First-principles data

crystal & symmetry & case & theory & remark & result \\
\hline
VTi$_2$Li$_2$N$_5$ & Cmc2$_1$, orthorhombic & - & DFT-r2SCAN & - & ΔE$_f$ -1.33 eV per atom \\
chalcopyrite GaAgTe$_2$ & - & temperature: 600, bands: hse06, carriers: holes, doping: 19 & derived from AMSET without the carriers' screening of phonons (r²SCAN's bands fitted to HSE06's, with spin-orbit coupling), and from the phonons' Boltzmann equation (r²SCAN+rVV10) & - & peak p-type ZT at 600 K with the lattice thermal conductivity scaled from 300 K 0.84 \\
Al$_4$NiY & Cmcm, orthorhombic & - & DFT-r2SCAN & - & density of states at the Fermi level 0.32 per eV per atom \\
Ni$_4$ZrHf$_2$P$_4$ & Pm, monoclinic & - & DFT-r2SCAN & - & electric field gradient V$_{zz}$ at Zr 6.18 ×10²¹ V/m²; EFG asymmetry parameter η at the Zr site 0.83; Zr quadrupolar coupling constant C$_Q$ (absolute value) 26.3 MHz; maximum zirconium nuclear quadrupole resonance (NQR) frequency 7.15 MHz \\
InCd$_3$Au$_2$ & Pmc2$_1$, orthorhombic & - & DFT-r2SCAN & - & theoretical E$_{gap}$ 0.00 eV \\
AuCuLaCa & F$\bar{4}$3m, cubic & - & DFT-r2SCAN & - & modulus of rigidity (G) 23.4 GPa; elastic modulus (E) 62.1 GPa; Poisson's ratio ν 0.33; D$_{calc}$ 7.54 g cm⁻³; B 60.0 GPa; universal elastic anisotropy (A$_U$) 0.01 \\
(10$\bar{2}$)-oriented RhSi surface & P2$_1$/c, monoclinic & Si termination above Rh & DFT-r2SCAN & - & tensile surface stress τ averaged over in-plane directions -0.6 N/m \\
VNb$_4$S$_8$ & P6$_3$/mmc, hexagonal & - & DFT-r2SCAN & - & theoretical E$_{gap}$ 0.00 eV \\
NpAuNaTe$_3$ & Cmcm, orthorhombic & - & r²SCAN+rVV10 shifted to the HSE06 gap & - & n (E ∥ a, λ = 589 nm) 3.65; refractive index at 589 nm for light polarized along b 3.26; refractive index for 589 nm light polarised parallel to the c-axis 3.12 \\
SnCd$_{31}$Se$_{24}$S$_8$ & P1, triclinic & - & HSEsol & - & theoretical E$_{gap}$ 0.94 eV \\
NaBiPd2F8 (sodium bismuth palladium fluoride) & I422, no. 97 & - & BSE on r²SCAN & - & F K-edge linear dichroism 0.85 Mb; Bethe-Salpeter exciton binding energy E$_b$ of the first F 1s absorption peak 2.7 eV \\
ordered Ga$_{0.5}$Al$_{0.5}$As & Pmc2$_1$, orthorhombic & - & MS1 & - & theoretical min. direct gap 1.382 eV \\
tetragonal Ta & P$\bar{4}$2$_1$m, tetragonal & at a temperature of 600 K & DFT-r2SCAN & metallic, and in good metals electrons carry most of the heat; by r2SCAN, their part is 3.7 W/(m K) at 300 K; the lattice part leaves out scattering by electrons, so may be too high & lattice thermal conductivity along the a axis 3.3 W/mK; lattice thermal conductivity κ$_l$ in the b direction 3.3 W/mK; lattice part of the thermal conductivity along c 5.9 W/mK \\
K3UI2Cl6 & C2/m & - & r²SCAN+U & - & average volume per atom 37.4 Å3/atom \\
GaScCu$_2$O$_4$ & P$\bar{3}$m1, trigonal & conduction-band electrons & HSE06 with spin–orbit coupling & - & thermoelectric power (TEP) at 300 K with doping of 1e+18 per cubic centimetre -403 uV/K; thermoelectric power (TEP) at 300 K with doping of 1e+19 per cubic centimetre -213 uV/K; thermoelectric power (TEP) at 300 K with doping of 1e+20 per cubic centimetre -70 uV/K \\
C8H12F6N4O6S2Zn & P-1 & - & r²SCAN+rVV10 & - & mean net atomic charge of Zn from Bader analysis 1.47 e; mean net atomic charge of C from Bader analysis 1.07 e; mean net atomic charge of O from Bader analysis -1.39 e; mean net atomic charge of N from Bader analysis -1.37 e; mean net atomic charge of H from Bader analysis 0.07 e; mean net atomic charge of S from Bader analysis 3.50 e \\
AuCoLa$_2$ & Amm2, orthorhombic & - & DFT-r2SCAN & - & absorptive part of the interband relative permittivity at 3 eV 10; absorptive part of the interband relative permittivity at 5 eV 6.1 \\
CuBr (110) on an YScO$_3$ (001) substrate & - & - & r²SCAN+rVV10 & - & ideal work of separation (W$_{sep}$) 1.23 J/m2; shortest distance across the interface 1.87 Å; interface dipole 0.772 eV \\
WNb$_2$TaP$_4$ & Pmm2, orthorhombic & - & HISS & - & average volume per atom 15.1 Å3/atom \\
stannite Cu2ZnGeS4 & I-42m & - & r²SCAN with spin-orbit coupling & - & Rashba character of the spin texture around the conduction band minimum in r²SCAN 0.00 %; uniaxial spin fraction at the CB edge (r2SCAN) 50 %; overall weight of one spin axis in the CB-edge spin texture with the r2SCAN meta-GGA 50 %; valley splitting at the valence band maximum (r2SCAN) 0.000 meV \\
Rb2TlNbCl6 & I4/m & - & r²SCAN+rVV10 shifted to the HSE06 gap & - & theoretical blueshift of the absorption onset from the bandgap 1.64 eV; optical absorption edge at 10 μm⁻¹ (direct transitions only) 4.07 eV; direct absorption coefficient at 589 nm 0.0078 per μm; ideal solar conversion efficiency of a 0.5 micron thick PV cell without phonon-assisted absorption 6.2 % \\
Sr2CuSi2O7 & P-421m & N substituting for O (site 1 of 3), 3.57% N & PBEsol+DMFT & doubtful: the run may have ended in a false, metastable or unconverged electronic or spin state & maximum PM-phase persistent d-shell moment 0.954 μB; maximum instantaneous local moment of a d shell 0.982 μB \\
PdNbP$_2$ & Pnma, orthorhombic & - & DFT-r2SCAN & - & 4d-projected electron count per Nb site in the occupied bands 4.4; normalized first moment of the occupied Nb 4d projected density of states about E$_F$ -3.55 eV; 4d-projected electron count per Pd site in the occupied bands 9.1; normalized first moment of the occupied Pd 4d projected density of states about E$_F$ -4.18 eV; 3p-projected electron count per P site in the occupied bands 3.5; normalized first moment of the occupied P 3p projected density of states about E$_F$ -4.57 eV \\
ordered Sc$_{0.5}$In$_{0.5}$N & R$\bar{3}$m, rhombohedral & - & DFT-r2SCAN & - & lowest zone-center optical phonon frequency (negative if imaginary) 139.0 cm^-1; κ$_l$,avg (300 K) 14.47 W/mK; κ$_L$ (⊥ c, 300 K) 15.02 W/mK; c-axis lattice thermal conductivity at 300 K 13.36 W/mK; orientation-averaged phonon thermal conductivity at 300 K for isotopically pure material 14.48 W/mK \\